Simulation summary

When hexagonal NaC6 (space group P-6m2) is calculated with r2SCAN, the cell volume is 228.7 Å³, the number of atoms in the cell is 21 and the volume per atom is 10.89 Å³.
We ran PBEsol on tetragonal Zn3Ni2Nb (space group P4/mmm) and found that its cell volume (6 atoms) is 76.89 Å³.
We ran r2SCAN on orthorhombic Sn3Pd2RhY2La (space group Amm2) and found that its cell volume (Z = 2) is 400.8 Å³.
We ran HSE06 on orthorhombic AuCsSe (space group Cmcm) and found that its cell volume (12 atoms) is 460.6 Å³ and its volume per atom is 38.38 Å³.
We ran r2SCAN+rVV10 on triclinic ReBi24Te23Se24 (space group P1) and found that its cell volume (Z = 1) is 2274 Å³.
When tetragonal Mg3CdTe4 (space group P-4m2) is calculated with r2SCAN+D3(BJ)-ATM, the cell volume is 269.2 Å³, the number of atoms in the cell is 8 and the volume per atom is 33.65 Å³.
When rhombohedral AlMo3Nb3Ta (space group R3) is calculated with r2SCAN, the cell volume (hexagonal axes) is 403.1 Å³ and the number of atoms in the cell is 24.
When orthorhombic InSi2P (space group Cmcm) is calculated with r2SCAN+rVV10, the cell volume is 361.3 Å³, the number of formula units Z is 4 and the volume per atom is 22.58 Å³.
When Au is calculated with EAM (force field), the cell volume (4 atoms) is 71.63 Å³ and the volume per atom is 17.91 Å³.
We ran PBE on rhombohedral GaScO3 (space group R3c) and found that its cell volume (hexagonal axes) is 330.6 Å³ and its number of atoms in the cell is 30.
We ran PET-MAD-S 1.6 (machine-learned potential) on rhombohedral NbGaCGe (space group R3m) (remark: doubtful: it relaxed to a cell whose proportions differ from the given one's by over 8%) and found that its cell volume (hexagonal axes, 12 atoms) is 210.9 Å³.
When monoclinic GeSn2N4 (space group Pm) is calculated with PBE, the cell volume (Z = 2) is 217.4 Å³.
When CuAu-ordered InGaSb2 is calculated with PBE, the cell volume is 132.8 Å³ and the number of formula units Z is 1.
When tetragonal Al3CuRu (space group I4mm) is calculated with PBEsol, the cell volume (Z = 2) is 135.8 Å³.
We ran r2SCAN on monoclinic Sc5Lu6TlO18 (space group P2_1/c) and found that its cell volume is 732.0 Å³ and its number of formula units Z is 2.
When rhombohedral Na2ClBr (space group R-3m) is calculated with PBE, the cell volume (hexagonal axes) is 301.7 Å³ and the number of formula units Z is 3.
We ran r2SCAN on orthorhombic IrYB (space group Pnma) and found that its cell volume is 198.6 Å³ and its number of atoms in the cell is 12.
When PbZn2CdSSe3 (space group Pmm2) is calculated with SCAN+rVV10, the cell volume is 211.4 Å³ and the number of formula units Z is 1.
When tetragonal MoZnF6 (space group I4/mmm) is calculated with PBEsol, the cell volume (Z = 2) is 249.5 Å³ and the volume per atom is 15.59 Å³.
We ran PET-OMat-S (machine-learned potential) on monoclinic Ni3CoGe2Si2 (space group Pm) and found that its cell volume (8 atoms) is 102.1 Å³.
When tetragonal Li4Cs2O3 (space group I4/mmm) is calculated with optB86b-vdW, the cell volume (Z = 2) is 260.6 Å³.
When trigonal InSb3Te2 (space group P-3m1) is calculated with r2SCAN+rVV10, the cell volume (Z = 1) is 179.8 Å³.
We ran LAK on rhombohedral Bi4Ir4TeS3 (space group R3) and found that its cell volume (hexagonal axes) is 791.8 Å³ and its number of atoms in the cell is 36.
When rhombohedral WMoO3 (space group R3c) is calculated with vdW-DF3-opt1, the cell volume (hexagonal axes) is 314.5 Å³ and the number of atoms in the cell is 30.
We ran r2SCAN on orthorhombic SnGaSr2N3 (space group Pnma) and found that its cell volume (28 atoms) is 463.4 Å³.
When orthorhombic PdSr (space group Cmcm) is calculated with MACE-MPA-0 (machine-learned potential), the cell volume (8 atoms) is 225.4 Å³.
When ScC (space group P-6m2) is calculated with PBEsol, the cell volume (Z = 8) is 196.3 Å³.
When orthorhombic KAs (space group P2_12_12_1) is calculated with PBEsol, the cell volume is 491.6 Å³, the number of formula units Z is 8 and the volume per atom is 30.73 Å³.
When cubic AlNi2Ti (space group Fm-3m) is calculated with SevenNet-l3i5 (machine-learned potential), the cell volume (16 atoms) is 204.0 Å³.
When rhombohedral Rh3Ti2Y2 (space group R-3m) is calculated with r2SCAN, the cell volume (hexagonal axes) is 422.6 Å³ and the number of formula units Z is 3.
We ran r2SCAN on monoclinic SnNi2Ba2 (space group C2/c) and found that its cell volume is 512.0 Å³ and its number of atoms in the cell is 20.
We ran HSE06 on monoclinic AlInPAs (space group Cc) and found that its cell volume is 386.0 Å³ and its number of formula units Z is 4.